At the BEEF-vdW level, Cd substituting for Ga in Mg2Zn3Ga4 in Fmmm (1 in 16) shows a density of states within about 0.4 eV of the Fermi energy of 0.331 states/eV per atom.
According to SG4, Ba3Lu2O7 in I4/mmm (at 6 GPa) has a density of states within about 0.4 eV of the Fermi energy of 0.779 states/eV per atom.